tetragonal CoFe6Si [P4/mmm] / r2SCAN / Co magnetic moment: 2.02 μ_B / Si magnetic moment: -0.11 μ_B
monoclinic Cu2S5Sr2U [C2/m] / r2SCAN / U magnetic moment: 1.93 μ_B
TlBe2NpCl8 [R-3] / r2SCAN+U / Np magnetic moment: 3.72 μ_B
monoclinic BiCl6CuK [C2] / r2SCAN+U+rVV10 / Cu magnetic moment: 0.62 μ_B
tetragonal Ca2FeO4 [I4/mmm] / r2SCAN+U / Fe magnetic moment: 3.41 μ_B
rhombohedral AmB6Ba2O12 [R-3] / r2SCAN / Am magnetic moment: 6.28 μ_B
tetragonal Cr2FeNi9 [P4/mmm] / r2SCAN / Cr magnetic moment: 2.60 μ_B / Fe magnetic moment: 3.19 μ_B
BaNb2F11 [Ibam] / r2SCAN / Nb magnetic moment: 0.24 μ_B
orthorhombic Al2Fe3Mn [Cmmm] / r2SCAN / Mn magnetic moment: 3.11 μ_B / Al magnetic moment: -0.12 μ_B
MoMnIr6 [P4/mmm] / r2SCAN / Mo magnetic moment: 0.18 μ_B / Mn magnetic moment: 3.70 μ_B
K2PuO3 [C2/m] / r2SCAN / Pu magnetic moment: 3.62 μ_B
rhombohedral Rb3S8U3V [R-3m] / r2SCAN+rVV10 / U magnetic moment: 2.19 μ_B / V magnetic moment: 2.35 μ_B
Cs2LaPuS4 [P2/m] / r2SCAN+rVV10 / Pu magnetic moment: 4.75 μ_B
tetragonal AmF8Fr2 [I4/mmm] / r2SCAN / Am magnetic moment: 3.21 μ_B / F magnetic moment: -0.07 μ_B
orthorhombic CoFe2P2Ru [Pmc2_1] / r2SCAN / Co magnetic moment: 0.63 μ_B / Ru magnetic moment: 0.25 μ_B
tetragonal CoGa5Ni4 [P4/mmm] / r2SCAN / Co magnetic moment: 0.86 μ_B
orthorhombic O4VW [Cmmm] / r2SCAN / V magnetic moment: 1.50 μ_B / W magnetic moment: 0.14 μ_B
bcc lanthanum / r2SCAN / La magnetic moment: 0.34 μ_B